Computed values

LaGaSe<sub>2</sub> (space group Cm, no. 8) was studied in r2SCAN+rVV10, where its 50 K vibrational entropy equals 19.2 J/(mol K), its 100 K vibrational entropy equals 59.6 J/(mol K), its 200 K vibrational entropy equals 118.4 J/(mol K), its 298 K vibrational entropy equals 156.0 J/(mol K), its 600 K vibrational entropy equals 224.4 J/(mol K) and its 1000 K vibrational entropy equals 275.2 J/(mol K).